First-principles data

r2SCAN meta-GGA predicts that Ba2SrO3 (space group Fddd) has a C44 of 38.6 GPa, a C55 of 47.1 GPa and a C66 of 40.1 GPa.
r2SCAN meta-GGA predicts that Ag2BiScSe4 (space group P2/m) has a C46 of -4.1 GPa.
r2SCAN+U predicts that vanadium(IV) oxide (space group P-1) has a C24 of -1.2 GPa, a C25 of -6.1 GPa, a C26 of -25.8 GPa, a C34 of 1.5 GPa, a C35 of -22.5 GPa and a C36 of -15.3 GPa.
r2SCAN+U gives barium monoferrite (space group Cmc21) a C11 of 101 GPa, a C12 of 50.7 GPa, a C13 of 38.4 GPa, a C22 of 140 GPa, a C23 of 70.3 GPa and a C33 of 118 GPa.
r2SCAN meta-GGA predicts that CaMgZn11 (space group C2/m) has a C46 of -0.6 GPa.
r2SCAN+U gives inverse spinel nickel manganite (space group Imma) a C11 of 290 GPa, a C12 of 107 GPa, a C13 of 140 GPa, a C22 of 247 GPa, a C23 of 161 GPa and a C33 of 225 GPa.
r2SCAN meta-GGA gives CaAlF5 (space group Immm) a C44 of 14.9 GPa, a C55 of 14.3 GPa and a C66 of 64.5 GPa.
r2SCAN+rVV10 gives CsSmS2 (space group P63/mmc) a C11 of 81.0 GPa, a C12 of 28.4 GPa, a C13 of 26.3 GPa, a C33 of 86.0 GPa and a C44 of 25.3 GPa.
r2SCAN+rVV10 predicts that C10H8O2 (space group P21) has a C46 of -4.6 GPa.
r2SCAN+rVV10 gives Na8UO6 (space group R-3) a C11 of 85.6 GPa, a C12 of 23.2 GPa, a C13 of 7.8 GPa, a C33 of 41.7 GPa, a C44 of 1.8 GPa and a C14 of -0.4 GPa.
r2SCAN meta-GGA predicts that Nb2Fe3Si (space group P63/mmc) has a C11 of 373 GPa, a C12 of 123 GPa, a C13 of 79.6 GPa, a C33 of 314 GPa and a C44 of 86.1 GPa.
r2SCAN meta-GGA gives BaB5O7F3 (space group Cmc21) a C44 of 7.1 GPa, a C55 of 89.5 GPa and a C66 of 5.6 GPa.
r2SCAN meta-GGA predicts that BaCu2O3 (space group Cmmm) has a C11 of 230 GPa, a C12 of 116 GPa, a C13 of 39.8 GPa, a C22 of 263 GPa, a C23 of 47.5 GPa and a C33 of 104 GPa.
r2SCAN+U gives YVSbO6 (space group Cc) a C44 of 80.9 GPa, a C55 of 77.8 GPa, a C66 of 77.1 GPa, a C15 of 23.6 GPa, a C25 of -25.8 GPa and a C35 of 1.0 GPa.
r2SCAN meta-GGA gives Y4NiCu3 (space group Pm) a C46 of 1.5 GPa.
r2SCAN meta-GGA predicts that Ti2GeN (space group P63/mmc) has a C11 of 262 GPa, a C12 of 119 GPa, a C13 of 137 GPa, a C33 of 317 GPa and a C44 of 132 GPa.
r2SCAN+rVV10 predicts that Sc(ClO4)2(OH)·H2O (space group P21/c) has a C44 of 15.4 GPa, a C55 of 15.8 GPa, a C66 of 13.6 GPa, a C15 of -1.4 GPa, a C25 of 0.1 GPa and a C35 of -2.5 GPa.
r2SCAN meta-GGA gives La3AgSn3 (space group C2/m) a C46 of 1.4 GPa.
r2SCAN meta-GGA predicts that MgZn4Ga4 (space group I4/mmm) has a C11 of 88.1 GPa, a C12 of 67.7 GPa, a C13 of 42.6 GPa, a C33 of 140 GPa, a C44 of 3.8 GPa and a C66 of 11.3 GPa.
r2SCAN+U+rVV10 predicts that InCrBr3 (space group P21/c) has a C44 of 11.5 GPa, a C55 of 17.1 GPa, a C66 of 10.4 GPa, a C15 of 3.9 GPa, a C25 of 2.0 GPa and a C35 of 3.2 GPa.
r2SCAN meta-GGA gives Ir3PdSi4 (space group Pm) a C44 of 118 GPa, a C55 of 113 GPa, a C66 of 86.2 GPa, a C15 of 3.4 GPa, a C25 of 5.5 GPa and a C35 of 3.6 GPa.
r2SCAN meta-GGA gives BIBO (BIBO) a C46 of -7.8 GPa.
r2SCAN and PBEsol+U predicts that Cu2MnSiS4 (space group Pmn21) has a C11 of 126 GPa, a C12 of 62.0 GPa, a C13 of 56.2 GPa, a C22 of 118 GPa, a C23 of 53.4 GPa and a C33 of 149 GPa.
r2SCAN meta-GGA predicts that V3GaAl (space group C2/m) has a C46 of -18.0 GPa.